{"compound": "GaPt₄Sc", "space_group": "P4/mmm", "method": "r2SCAN", "ρ [g/cc]": 16.07, "crystal binding energy relative to isolated atoms [eV per atom]": 5.90, "electronic density of states at the Fermi level N(E_F) [per eV per atom]": 0.18}
{"compound": "Be₂Pt₂S₅Zn", "space_group": "Imm2", "method": "HSEsol", "formation energy [eV per atom]": -0.9}
{"compound": "C₃Hf₂Zr", "space_group": "P-3m1", "method": "PET-MAD-S 1.6 (machine-learned potential)", "formation energy [eV per atom]": -1.1}
{"compound": "CaO₇W₂", "space_group": "Cmc2₁", "method": "r2SCAN", "formation energy [eV per atom]": -2.6}
{"compound": "As₂Ru₃Sc₃Si", "space_group": "P-62m", "method": "PBEsol", "electrical resistivity at 300 K [uOhm cm]": 21}
{"compound": "InBr", "system": "sheet", "method": "revPBE", "calculated E_g [eV]": 2.6}
{"compound": "TiP-type zirconium monoarsenide", "space_group": "P6₃/mmc", "system": "biaxially strained by -1% in the (0001) plane", "method": "PBEsol", "ε_zz (z normal to the (0001) plane) [%]": 0.949}
{"compound": "AlAsS₂Se₂", "space_group": "P-4", "system": "uniaxial [110] strain of -1%", "method": "PBE+D3(BJ)", "remark": "doubtful: the differences between the cells may be largely numerical noise or rounding", "directionally averaged hole effective mass (harmonic mean) [m₀]": 0.659}